At the GGA-PBEsol level, CrCo4Ga3 (Pmmm) (remark: another spin order may be lower) shows a net magnetic moment per formula unit of 3.36 μB.
At the GGA-PBE level, RhCo4 (Immm) (remark: another spin order may be lower) shows a total spin moment per formula unit of 7.28 μB.
At the r²SCAN level, ε-oxovanadium(V) phosphate (Cc) shows a net magnetic moment of 0.00 μB per formula unit.
At the r²SCAN level, CaV3Sb4 (Fmmm) shows a total spin moment of 0.00 μB/formula unit.
According to r²SCAN, Sr3FeRhO7 (I4mm) has a total spin moment per formula unit of 4.9 μB.
At the r²SCAN level, osmium(IV) oxide (Fm-3m) shows a net magnetic moment of 0.00 μB per formula unit.
At the r²SCAN level, BaPd2In (Pmmn) shows a net moment of 0.00 μB/formula unit.
According to r²SCAN, LiNbTeS (R3m) has a total magnetic moment of 0.00 μB/formula unit.